| crystal | symmetry | theory | rigidity modulus [GPa] | E-modulus [GPa] | Poisson's ratio ν | ρ_calc [g/cc] | bulk modulus B [GPa] | universal anisotropy |
|---|---|---|---|---|---|---|---|---|
| In2Au9Sr3 | Immm, orthorhombic | r2SCAN | 15.3 | 43.0 | 0.41 | 11.7 | 77.6 | 1.9 |